Simulation summary

LaTiNO2 (Pmma, #51) / r²SCAN / unit cell volume (10 atoms) 122.9 Å³ / volume per atom 12.29 Å³
NbVW2 (Fm-3m, #225) / r2SCAN+rVV10 / unit cell volume 248.9 Å³ / number of formula units Z 4
GeSnSTe (I-4m2, #119) / r²SCAN / unit cell volume (16 atoms) 417.0 Å³
ordered Hf0.5Ti0.5O2 (C2/m, #12) / PET-OMat-S (machine-learned potential) / unit cell volume (24 atoms) 312.8 Å³